Calculated properties

Crystal	Space group	Case	Method	Result
BiCdSe2Br	C2/m	-	r2SCAN+rVV10	electron effective mass along b 0.17 m_e; effective electron mass at 6° to the ab-plane normal 0.32 m_e; electron mass 6° off the a-axis 1.7 m_e
V₅NbC₃	No. 12	-	r2SCAN	ε′(633 nm) 3.0; imaginary dielectric function ε2(633 nm) 22
FeB₄O₇	No. 11	-	r2SCAN+U	vibrational Helmholtz free energy at 50 K 121 meV atom⁻¹; vibrational Helmholtz free energy at 100 K 121 meV atom⁻¹; vibrational Helmholtz free energy at 200 K 117 meV atom⁻¹; vibrational Helmholtz free energy at 298 K 110 meV atom⁻¹; vibrational Helmholtz free energy at 600 K 63 meV atom⁻¹; vibrational Helmholtz free energy at 1000 K -46 meV atom⁻¹
Fe₅BGe₂	No. 140	+3% (100) biaxial strain	r2SCAN	N(E) within ~0.4 eV of EF 0.628 states/eV per atom; electron spin polarization in an energy window around EF -46.15 %; largest atomic spin magnetic moment 2.607 μ_B; energy difference ΔE with respect to the unstrained lattice 14.02 meV atom⁻¹; mean in-plane stress (negative in compression) 6.540 GPa